DFT results

* HgCrO4 (space group P21/c): r²SCAN electron DOS mass mde 6.1 m_0, NC (300 K) 3.8e+20 per cm³, energy separation to the next conduction band 0.00 eV, effective mass (holes) 1.9 m_0, hole DOS effective mass 3.9 m_0, effective valence band density of states (300 K) 1.9e+20 per cm³